Computed values

triclinic Mg3ZnCd6S2Te8 (P1) | vdW-DF2 (remark: doubtful: it includes the strain energy of another functional's geometry) | energy of mixing from Mg2Cd3STe4 and Zn2Cd3STe4 in the Imm2 structure: 0.458 meV/atom